At the r2SCAN level, YB3O6 in Pbcn shows a unit cell volume of 388.8 Å³, a number of atoms in the cell of 40 and a volume per atom of 9.720 Å³.